Computed values

At the r²SCAN level, tetragonal ThRuSi₃ [No. 107] shows a free-carrier plasma energy without interband screening of 3.74 eV, a smallest principal value of unscreened ħω_p of 3.56 eV, a lowest plasmon excitation energy of 17.18 eV, an αs (opaque sample) of 46 %, a visible light transmittance of a 10 nm film of 19 % and a spectral extent of optical hyperbolicity of 0.00 eV.

According to r²SCAN, tetragonal ScZr₂Ru₅Si₂ [No. 127] has a free-carrier plasma energy without interband screening of 2.37 eV, a lowest plasmon excitation energy of 20.49 eV, an αs (opaque sample) of 48 %, a visible light transmittance of a 10 nm film of 19 %, a spectral extent of optical hyperbolicity of 0.00 eV and a mean imaginary dielectric constant ε₂ due to interband transitions at wavelengths of 800 to 2500 nm of 22.

At the r²SCAN level, rhombohedral EuPaP₂ [No. 166] shows a free-carrier plasma energy without interband screening of 1.87 eV, a smallest principal value of unscreened ħω_p of 1.79 eV, a lowest plasmon excitation energy of 12.48 eV, an αs (opaque sample) of 60 %, a visible light transmittance of a 10 nm film of 34 % and a spectral extent of optical hyperbolicity of 0.00 eV.

According to r²SCAN+rVV10, Ba2CuS3 [Immm] has a free-carrier plasma energy without interband screening of 2.32 eV, a smallest principal value of unscreened ħω_p of 0.26 eV, a lowest plasmon excitation energy of 1.60 eV, an interband transition threshold of 1.92 eV, a photon-energy span of the clear window above the plasmon of 0.32 eV and an αs (opaque sample) of 73 %.

At the r²SCAN level, orthorhombic Ca₂LaZn₃ [No. 65] shows a free-carrier plasma energy without interband screening of 3.31 eV, a smallest principal value of unscreened ħω_p of 2.92 eV, a lowest plasmon excitation energy of 11.55 eV, a Q_LSP (−ε′/ε″) at 633 nm of 0.45, an αs (opaque sample) of 36 % and a visible light transmittance of a 10 nm film of 31 %.

According to r²SCAN, orthorhombic Ti₆TaAl₅ [No. 65] has a free-carrier plasma energy without interband screening of 2.06 eV, a smallest principal value of unscreened ħω_p of 1.98 eV, a lowest plasmon excitation energy of 17.00 eV, a Q_LSP (−ε′/ε″) at 633 nm of 0.01, an αs (opaque sample) of 42 % and a visible light transmittance of a 10 nm film of 19 %.

At the r²SCAN level, cubic Ti₂MnIr [No. 225] shows a free-carrier plasma energy without interband screening of 3.21 eV, a lowest plasmon excitation energy of 13.47 eV, an αs (opaque sample) of 42 %, a visible light transmittance of a 10 nm film of 8 % and a mean imaginary dielectric constant ε₂ due to interband transitions at wavelengths of 800 to 2500 nm of 16.

At the r²SCAN level, Y5In2Si2 [Cmce] shows a free-carrier plasma energy without interband screening of 2.34 eV, a smallest principal value of unscreened ħω_p of 1.53 eV, a lowest plasmon excitation energy of 13.47 eV, an αs (opaque sample) of 48 %, a visible light transmittance of a 10 nm film of 33 % and a spectral extent of optical hyperbolicity of 0.00 eV.